At the r2SCAN+rVV10 level, CuK2Rb3As2 (R-3m) shows an E above hull of 0.0 meV per atom, a cohesive energy of 2.28 eV per atom and a mass density of 3.57 g/cm³.
According to r2SCAN+rVV10, olivine-type Ca2SiSe4 has an E above hull of 8 meV per atom, a cohesive energy of 4.41 eV per atom and a mass density of 3.61 g/cm³.